## BaCaSn in Pnma
r2SCAN results
compression modulus: 30 GPa

## CdZnS (Cd fraction 0.5) in P63mc, substitutionally disordered alloy
r2SCAN+rVV10 results
average nearest-neighbor distance d(Cd–S): 2.52 angstrom
average nearest-neighbor distance d(Zn–S): 2.34 angstrom

## CoSi in Immm, [010], [001] shear strain component = +3.38%
LDA results
density of states N(E) averaged over approximately EF ± 0.2 eV: 0.554 states/eV per atom
average Fermi velocity: 3.059 10⁵ m/s

## Pu2C3 in I-43d
r2SCAN results
plasma frequency ωp: 0.81 eV
rms band velocity at the Fermi level: 0.94 ×10⁵ m/s
product of electrical resistivity ρ and carrier mean free path λ: 77.4 ×10⁻¹⁶ Ω m²

## Ta2Pd in P4/nmm
r2SCAN results
Vzz at the Pd nucleus: -9.00 ×10²¹ V/m²
EFG asymmetry parameter η at the Pd site: 0.00
absolute value of the nuclear quadrupole coupling constant of palladium: 144 MHz
highest zero-field quadrupole resonance frequency of the Pd nuclei: 43.1 MHz

## Cu2InGaO4 in P-3m1
r2SCAN results
atomic volume: 12.3 Å³/atom

## C8H14O6Se2 in P-1
B3LYP+SOC results
calculated smallest valence-to-conduction band gap at the same k-point: 6.316 eV

## ZrTiPt in P4/nmm
MS2 results
calculated band gap Eg: 0.00 eV